DFT results

Formula; Space group; Method; Remark; Result
NbCo6Cu5; Cmmm; HSE06; "doubtful: it relaxed to a cell whose proportions differ from the given one's by over 8%; another spin order may be lower"; net moment 10.57 μB/formula unit
Mn2O6SnZn; R3; PBEsol; -; total magnetic moment 8.0 μB per formula unit
Br4I2RaSr2; P-3m1; vdW-DF3-opt2; -; magnetic moment 0.00 μB/formula unit
Ni3Pd; Fmmm; WC; another spin order may be lower; net magnetic moment 2.31 μB per formula unit
C4LuMn4; I4/m; r2SCAN; -; magnetic moment 0.00 μB per formula unit
Ge2SeTe; Cm; rev-vdW-DF2; -; magnetic moment 0.00 μB/formula unit
Mn3Zn; I4/mmm; revPBE; another spin order may be lower; magnetic moment per formula unit 2.49 μB
Cd2GaLiS4; Pmn21; r2SCAN; -; total spin moment 0.00 μB/formula unit